When a chromium substitutional on nickel (Cr_Ni) (site 1 of 3) in Ni5Mg3O8 in R-3m, #166 (1 in 10) is calculated with DFT-r2SCAN (remark: not the ground state), the total magnetic moment per cell is 20 μ_B and the max. atomic spin moment ms is 2.616 μ_B. We ran r2SCAN+rVV10 on Fe substituting for Cd in chalcopyrite CdSnAs2 in I-42d (1 in 8) and found that its total magnetic moment per cell is 3.999 μ_B and its max. atomic spin moment ms is 3.325 μ_B. When a niobium substitutional on chromium (Nb_Cr) (site 2 of 2) in Cr2AgScO8 in I-4m2, #119 (1 in 6) is calculated with PBEsol+U, the total magnetic moment per cell is 0.999 μ_B and the max. atomic spin moment ms is 0.255 μ_B. We ran PBEsol+U+SOC on an iron substitutional on silicon (Fe_Si) in cubic monocalcium silicate perovskite in Pm-3m, #221 (1 in 8) (remark: doubtful: the moment doesn't fit the electron count, so bands are partly filled on this k-mesh) and found that its total magnetic moment per cell is 5.275 μ_B, its max. atomic spin moment ms is 4.325 μ_B and its largest magnitude of the atomic orbital moment μL is 0.011 μ_B.